First-principles data

Compound	Symmetry	Theory	Result
Na3CoCr3O8	R-3m	HSE06	largest magnitude of the magnetisation integrated over one Cr-centred atomic sphere 2.45 μB; largest magnitude of the magnetisation integrated over one Co-centred atomic sphere 1.17 μB
Cs3RbAg2F9	P-3m1	HSE06	largest magnitude of the magnetisation integrated over one Ag-centred atomic sphere 0.76 μB; largest magnitude of the magnetisation integrated over one F-centred atomic sphere 0.20 μB